Computed values

Calculations on the (110) surface of TaFe (space group Pm-3m) (8.6 Å film) with HSE06 (remark: doubtful) yield a workfunction of 4.50 eV.